DFT results

According to MACE-MPA-0 (machine-learned potential), SnPbIn2K2 in P4mm has a cell volume (6 atoms) of 216.0 Å³.

According to r²SCAN, ZrS in P4/nmm has a conventional cell volume of 71.97 Å³, a number of atoms in the cell of 4 and a volume per atom of 17.99 Å³.

According to r2SCAN+rVV10, IrSrK in P-3m1 has a unit cell volume of 526.1 Å³, a number of atoms in the cell of 12 and a volume per atom of 43.84 Å³.

According to r2SCAN+U, CrThI4Br2 in Immm has a conventional cell volume (Z = 2) of 861.9 Å³.

At the SevenNet-0 (machine-learned potential) level, ordered Mg0.25Zn0.75O in Pm-3m shows a volume of the conventional unit cell (8 atoms) of 80.52 Å³.

According to r²SCAN, Al3Ga2P3As2 in R3m has a cell volume V (hexagonal axes) of 641.3 Å³, a number of formula units Z of 3 and a volume per atom of 21.38 Å³.

At the r²SCAN level, AuCo2Y6 in Immm shows a unit cell volume (Z = 4) of 884.9 Å³ and a volume per atom of 24.58 Å³.

At the PET-MAD-S 1.6 (machine-learned potential) level, Al11Nb2Ti3 in P4mm shows a unit cell volume of 253.5 Å³ and a number of formula units Z of 1.

At the PET-OMat-S (machine-learned potential) level, AlInNSb in P3m1 shows a conventional cell volume of 88.80 Å³ and a number of atoms in the cell of 4.

According to OFR2, ordered Ge0.25Si0.75 in P-4m2 has a volume of the unit cell (4 atoms) of 82.11 Å³.

At the r²SCAN level, CdB2TiO6 in R-3 shows a unit cell volume (hexagonal axes, Z = 3) of 302.9 Å³.

According to PBEsol, YLi2SbSe4 in P2/m has a unit cell volume (Z = 1) of 178.9 Å³.